Calculated properties

Compound & Space group & Case & Method & Result \\
\hline
MnPd$_{7}$As$_{2}$Te$_{2}$ & I4/mmm & - & r2SCAN meta-GGA & plasma frequency 4.56 eV; rms Fermi velocity 6.12 ×10⁵ m/s; resistivity times mean free path 15.8 ×10⁻¹⁶ Ω m²; lowest plasma frequency 2.73 eV; highest plasma frequency 5.23 eV; resistivity times mean free path along best axis 12.2 ×10⁻¹⁶ Ω m² \\
Ca$_{3}$PdGe$_{3}$ & Cmcm & - & r2SCAN meta-GGA & states at the Fermi level 0.34 per eV per atom \\
NiU3O10 & P-1 & at 300 K & r²SCAN+U & cubic forces at classical thermal displacements percent of harmonic 15; four phonon percent of heat carrying phonons scattering 7; tunnelling percent of conductivity 7 \\
CuGa$_{2}$S$_{4}$ & P$\bar{4}$2m & - & r2SCAN meta-GGA & mean Bader basin volume (Cu) 13.5 Å³; mean Bader basin volume (Ga) 12.3 Å³; mean Bader basin volume (S) 26.0 Å³ \\
Y2WO6 & P212121 & W on Y's site, site 4a at 0.02 0.1 0.47 & r²SCAN with HSE06 band edges & unpaired electrons (charge +3) 0.00; unpaired electrons (charge +2) 1; unpaired electrons (charge +1) 0.00; unpaired electrons (charge 0) 1; unpaired electrons (charge -2) 1 \\
(0001)-oriented SrAlGe surface & P$\bar{6}$m2 & top layer AlGe, then Sr & r2SCAN meta-GGA & work function 4.57 eV \\
CaZnIn & Pnma & - & r²SCAN+rVV10 & net moment 0.00 μB per atom \\
LaNiOs & Imma & - & r2SCAN meta-GGA & calculated band gap 0.00 eV \\
Cs$_{2}$Rb$_{2}$KCuSb$_{2}$ & R$\bar{3}$m & +1% biaxial strain in the (10-10) plane & HSE06 hybrid DFT & volume 42.3 Å³ per atom \\
(011)-oriented Ba$_{3}$Sb$_{4}$O surface & P2$_{1}$/c & top layer Sb, then Sb and Sb, from the bulk band edges & r²SCAN+rVV10 & surface ionization energy 3.65 eV \\
Ba$_{3}$Co$_{4}$Si$_{16}$ & I4/mmm & - & r2SCAN meta-GGA & mean Bader charge (Ba) 1.18 e; mean Bader charge (Co) -0.90 e; mean Bader charge (Si) 0.01 e \\
Ca3Sc4O8 & R-3m & - & r2SCAN meta-GGA & bulk modulus 141 GPa \\